DFT results

When TaCaO₃ [I4/mcm] is calculated with SevenNet-0 (machine-learned potential), the unit-cell volume (20 atoms) is 253.4 Å³. When CrCl₂ [Pnnm] is calculated with SCAN, the unit-cell volume is 137.6 Å³ and the number of atoms in the cell is 6. We ran r2SCAN on SnLiRbCl₆ [P312] and found that its unit-cell volume (9 atoms) is 271.3 Å³. We ran PBEsol on AuRhMn₂Sb₂ [P4̄m2] and found that its unit-cell volume (Z = 1) is 117.1 Å³. When MnCrSc₂CSi₂ [Cm] is calculated with PBEsol, the unit-cell volume (Z = 2) is 192.1 Å³. We ran r²SCAN+rVV10 on Rb₅OIBr₂ [Immm] and found that its unit-cell volume (18 atoms) is 682.9 Å³. We ran PET-OMat-S (machine-learned potential) on FeMn [Pmma] and found that its unit-cell volume is 41.53 Å³ and its number of formula units Z is 2. We ran r2SCAN on zircon VTbO₄ and found that its unit-cell volume (Z = 4) is 322.3 Å³.